formula, symmetry, method, result
Ge4TeSSe6, P3m1, DFT-LDA, unit cell volume 260.0 Å³; number of formula units Z 1; volume per atom 21.66 Å³
In8W7Se15S7, No. 146, r2SCAN meta-GGA, "unit-cell volume (hexagonal axes, Z = 3) 2927 Å³"
IrCo3GeSi3, No. 146, PET-OMat-S (machine-learned potential), unit cell volume (hexagonal axes) 288.1 Å³; number of formula units Z 3
ZrAgZn2, No. 225, DFT (PBEsol), unit cell volume 259.2 Å³; number of formula units Z 4; volume per atom 16.20 Å³